First-principles data

| crystal | symmetry | system | functional | median speed (heat carriers along the best direction) [km/s] | median lifetime (heat carriers along the best direction) [ps] |
|---|---|---|---|---|---|
| CuSbO3F | P-1 | at 600 K | r2SCAN | 2.5 | 5.3 |